First-principles data

## V2Re2C (space group P-3m1)
r2SCAN results
total spin moment per formula unit: 0.00 μB